Within r²SCAN, Ni3InN (Pm-3m) (remark: metallic, and in good metals electrons carry most of the heat) is found to have an electronic thermal conductivity by Wiedemann Franz at 300 K of 29 W/(m K), a bulk over shear modulus of 2.81, a longitudinal sound speed of 5.78 km/s, a transverse sound speed of 2.84 km/s, a mean sound speed of 3.19 km/s, a Debye temperature of 423 K and a minimum lattice thermal conductivity of 1.3 W/(m K).
Within HSE06, Sm2B4O9 (P-1, No. 2) (remark: 4f levels left out) is found to have a calculated least direct gap of 7.28 eV.
Within HSE06, ordered LaSb0.5As0.25P0.25 (P2/m, No. 10) is found to have a calculated band gap with spin-orbit coupling of 0.00 eV.
Ni3Cu (R-3m, No. 166) was studied in r²SCAN, where its log moment slope with log volume equals 1.14 and its hydrostatic bulk modulus equals 202 GPa.
Within r²SCAN, VRh4Pt3 (I4/mmm, No. 139) is found to have an interband ε2 (0.5 eV) of 192, an interband ε2 (0.75 eV) of 138, an interband ε2 (1 eV) of 94, an interband ε2 (1.25 eV) of 80, an interband ε2 (1.5 eV) of 64 and an interband ε2 (2 eV) of 36.
Ba2Mn(AsO4)2 (P-1) was studied in r2SCAN+U, where its electron mass (at 10° from [110]) equals 0.41 m_e, its electron mass (at 3° from [1−10]) equals 0.52 m_e and its electron mass (at 9° from the normal to the ab plane) equals 0.54 m_e.
Within r²SCAN, La2PdPt4Sb3 (P-4m2, No. 115) is found to have an electrons per atom (filled shells, La 5d) of 2.1, a band centre from the Fermi level (filled shells, La 5d) of -2.65 eV, an electrons per atom (filled shells, La 4f) of 0.2, a band centre from the Fermi level (filled shells, La 4f) of -1.91 eV, an electrons per atom (filled shells, Pd 4d) of 9.4 and a band centre from the Fermi level (filled shells, Pd 4d) of -2.43 eV.
Within MACE-MPA-0 (machine-learned potential), MgYRh2Si2 (P-3m1, No. 164) is found to have an elastic constant C44 of 52.70 GPa, a Poisson's ratio (Hill average) of 0.275, a longitudinal speed of sound in a polycrystal of 5.655 km/s, a transverse speed of sound in a polycrystal of 3.152 km/s and an elastic Debye temperature of 405.9 K.
Neutral Sn on the Au site (SnAu) in TiAu2Sn (P4/mmm, No. 123) (32-atom cell, μ_i = μ_i(pure element)) was studied in PBEsol, where its defect formation energy equals 0.00 eV.
AcAlMoO6 (P312, No. 149) was studied in r²SCAN, where its field gradient Vzz (Mo) equals 0.53 ×10²¹ V/m², its field gradient's asymmetry (Mo) equals 0.00, its quadrupole coupling size (Mo) equals 0.282 MHz, its highest NQR line (Mo) equals 0.085 MHz, its field gradient Vzz (O) equals 2.60 ×10²¹ V/m² and its field gradient's asymmetry (O) equals 0.46.
Ca2Ge3O8 (C2/m, No. 12) was studied in HSE06, where its net moment equals 0.00 μB/atom.
the Nb2Mn(111) surface (P42/mnm, No. 136) was studied in r²SCAN, where its surface energy equals 2.47 J/m2.
Within r²SCAN, Y2Cu2Ga3 (Cmcm) is found to have a colour CIELAB (L*) of 75, a colour CIELAB (a*) of -2, a colour CIELAB (b*) of 1 and a colour CIELAB (C*) of 2.
KPdCr2O8 (P-3) was studied in r²SCAN, where its nearest neighbours (Cr–O) equals 1.60 Å, its nearest neighbours (Pd–O) equals 2.04 Å and its nearest neighbours (K–O) equals 2.97 Å.
Within r²SCAN, Sc4Rh3Pd (R-3m, No. 166) is found to have an elastic constant (C11) of 197 GPa, an elastic constant (C12) of 123 GPa, an elastic constant (C13) of 106 GPa, an elastic constant (C33) of 214 GPa, an elastic constant (C44) of 26.0 GPa and an elastic constant (C14) of -19.9 GPa.
Within r²SCAN, Yb2Pd2Cd (P4/mbm, No. 127) is found to have a plasma frequency of 3.38 eV, a rms Fermi velocity of 3.25 ×10⁵ m/s, a resistivity times mean free path of 15.5 ×10⁻¹⁶ Ω m², a lowest plasma frequency of 3.37 eV, a highest plasma frequency of 3.39 eV and a resistivity times mean free path along best axis of 14.5 ×10⁻¹⁶ Ω m².
Within r²SCAN, the (310) surface of Na4Eu(CN2)3 (Im-3m) (remark: may be polar) is found to have a surface energy of 0.65 J/m2.
Within HSE12+SOC, the (010) surface of Ti2NbB4 (Immm) (8.1 Å film) (remark: doubtful: it includes the strain energy of another functional's geometry) is found to have a surface energy of 4.14 J/m2.
V3PtB4 (Pmmm, No. 47) was studied in r²SCAN, where its elastic constant (C44) equals 195 GPa, its elastic constant (C55) equals 198 GPa and its elastic constant (C66) equals 221 GPa.
Sr2CoPdO6 (P-1) was studied in r2SCAN+U shifted to the HSE06 gap, where its calculated onset above band gap equals 0.07 eV, its onset of direct absorption at 10 per μm equals 0.86 eV, its direct absorption at 589 nm equals 12 per μm and its efficiency of an ideal solar cell 0.5 μm thick by direct absorption equals 24.2 %.
Within r2SCAN+rVV10, Ti2TaTe6 (C2/m, No. 12) is found to have an elastic constant (C44) of 26.9 GPa, an elastic constant (C55) of 18.6 GPa, an elastic constant (C66) of 23.6 GPa, an elastic constant (C15) of 3.9 GPa, an elastic constant (C25) of 6.8 GPa and an elastic constant (C35) of 14.6 GPa.
Sc6CP3 (P21/c, No. 14) was studied in r²SCAN, where its electrons per atom (filled shells, Sc 3d) equals 1.9, its band centre from the Fermi level (filled shells, Sc 3d) equals -2.23 eV, its electrons per atom (filled shells, C 2p) equals 3.5, its band centre from the Fermi level (filled shells, C 2p) equals -2.62 eV, its electrons per atom (filled shells, P 3p) equals 4.1 and its band centre from the Fermi level (filled shells, P 3p) equals -3.49 eV.
MnIr3 (Pm-3m) was studied in PBEsol, where its plasma energy (carriers by spin, each) equals 4.2 eV, its states at Fermi level (carriers by spin, each) equals 0.47 per eV per atom, its electron phonon coupling lambda (carriers by spin, each) equals 0.60 and its transport electron phonon coupling (carriers by spin, each) equals 0.59.
Within r2SCAN+rVV10, Ho4Sb3 (I-43d, No. 220) is found to have a shear modulus of 35.7 GPa, a Young's modulus of 92.6 GPa, a Poisson ratio of 0.30, a density of 9.12 g/cm³, a hydrostatic bulk modulus of 76.4 GPa and a universal anisotropy index of 0.25.
Within HSE06, IrMn3Ag2 (Pm, No. 6) (biaxial ε_∥ = -1%, (001) plane) (remark: doubtful) is found to have a volume of 16.2 Å³/atom.
an I-42d SiO2(101)/Pbcn AlTaO4(010) stack was studied in r2SCAN+rVV10, where its shortest distance across equals 1.65 Å.
Within r²SCAN, La3Pt2AgIn3 (P-62m, No. 189) is found to have a bulk modulus of 83 GPa.
Within r²SCAN, V8Cr (I4/mmm, No. 139) is found to have a nearest neighbours (V–Cr) of 2.53 Å and a nearest neighbours (V–V) of 2.57 Å.
the C9H4FeN2O4(10-2) surface (P21/c, No. 14) (terminated by OH over H) was studied in r2SCAN+rVV10, where its outer atoms move out from slab middle (O) equals 0.00 Å and its outer atoms move out from slab middle (H) equals -0.03 Å.
Within HSE06, FrK2PdF5 (P4/mbm, No. 127) is found to have a calculated least direct gap of 4.61 eV, a calculated band gap with spin-orbit coupling of 4.49 eV and a calculated least direct gap with spin-orbit coupling of 4.49 eV.
Within r²SCAN, Sc4Al3Si (Pmm2, No. 25) is found to have a mean Bader basin volume (Sc) of 13.1 Å³, a mean Bader basin volume (Al) of 26.4 Å³ and a mean Bader basin volume (Si) of 31.9 Å³.
Within r²SCAN, Hf2Cr3Si (R-3m, No. 166) is found to have a largest spin moment within a sphere of 1.57 μB.